Computed values

Al2 In2 P3 Sb1 [Pmm2] / r2SCAN / unit cell volume: 200.0 Å³ / number of formula units Z: 1
Cs4 Pb4 Sn5 [I4mm] / PBE / unit cell volume: 1248 Å³ / number of formula units Z: 2